formula  space group  theory  result
MnNiP  P-62m  PBE  conventional cell volume 102.7 Å³; number of atoms in the cell 9; volume per atom 11.41 Å³
Fr2PI4Br  I4mm  r2SCAN  cell volume V (Z = 2) 783.5 Å³
LaNbSe2Br5  F222, orthorhombic  r²SCAN+D4  conventional cell volume (72 atoms) 2468 Å³
ordered W0.5Mo0.5S2  P-6m2, hexagonal  optB88-vdW  volume of the conventional unit cell (6 atoms) 110.6 Å³
Sr5S4Se  C2/m  PBEsol  unit-cell volume 544.1 Å³; number of formula units Z 2; volume per atom 27.20 Å³
MgV2B5  R-3m, rhombohedral  r2SCAN  volume of the unit cell (hexagonal axes, Z = 6) 425.8 Å³
Sb6Se4Te5  C2/m  MACE-MPA-0+D3(BJ) (machine-learned potential)  unit cell volume (30 atoms) 884.3 Å³
U2O2Cl5  Cmcm, orthorhombic  r2SCAN  unit cell volume 979.9 Å³; number of formula units Z 4
GaAlB2Sb4  Amm2, orthorhombic  r2SCAN  cell volume 375.1 Å³; number of formula units Z 2
InGaSbP  R3m  r2SCAN  unit cell volume (hexagonal axes) 1317 Å³; number of atoms in the cell 48
BaCuTeF  P4/nmm, tetragonal  LDA  unit cell volume 170.0 Å³; number of atoms in the cell 8; volume per atom 21.25 Å³
Ca2LaInS4  P2/m, monoclinic  WC  conventional cell volume 198.0 Å³; number of atoms in the cell 8; volume per atom 24.75 Å³
CoTe  I-4m2  r2SCAN  volume of the conventional unit cell 88.86 Å³; number of formula units Z 2; volume per atom 22.21 Å³
cubic vanadium nitride  -  r2SCAN  conventional cell volume 71.52 Å³; number of formula units Z 4
Ru2RhCoAl4  Cmmm, orthorhombic  PBEsol  unit cell volume (16 atoms) 203.7 Å³
K2CrI4  I4/mmm, tetragonal  r2SCAN  volume of the conventional unit cell 611.1 Å³; number of formula units Z 2
TaNbW8Mo2  P-1, triclinic  r2SCAN  unit cell volume 193.7 Å³; number of atoms in the cell 12; volume per atom 16.14 Å³
CaP3NOF18  P3, trigonal  r²SCAN+rVV10  volume of the conventional unit cell (24 atoms) 314.4 Å³
K2CaSnO4  P2/m, monoclinic  r2SCAN  unit cell volume 119.4 Å³; number of atoms in the cell 8
Nb6CoCu  Pm-3, cubic  SevenNet-l3i5 (machine-learned potential)  unit cell volume (8 atoms) 134.3 Å³
LaTlInBiSe4  P2/m, monoclinic  SOGGA11  volume of the conventional unit cell 237.0 Å³; number of formula units Z 1
rock-salt lead sulfide  -  PW91  volume of the unit cell (8 atoms) 215.8 Å³
rock-salt lithium fluoride  -  HSE06  volume of the conventional unit cell 64.48 Å³; number of atoms in the cell 8
CdBe3Te4  P-43m  SevenNet-l3i5 (machine-learned potential)  unit cell volume 209.8 Å³; number of atoms in the cell 8